DFT results

According to r2SCAN+rVV10 with HSE06 band edges, an iron-on-magnesium substitution in Bi2Mg2Ba (P-3m1) has an emission width at 300 K (hole capture at charge -1) of 0.21 eV.
At the DD-RSH-CAM level, a molybdenum-on-barium substitution in tetragonal perovskite TiBaO3 (remark: By its imaginary polar vibration the perfect crystal would distort at 0 K, and these numbers are for the undistorted form) shows an emission width at 300 K (electron capture at charge +4) of 0.78 eV.
At the r2SCAN+rVV10 with HSE06 band edges level, a samarium-on-indium substitution in In2Li2SiSe6 (Cc) (Wyckoff site 4a, x = 0.34, y = 0.07, z = 0.01) shows an emission width at 300 K (electron capture at charge +1) of 0.49 eV.
At the r2SCAN with HSE06 band edges level, a hydrogen interstitial in sapphire (Al2O3) shows an emission width at 300 K (hole capture at charge -1) of 0.99 eV.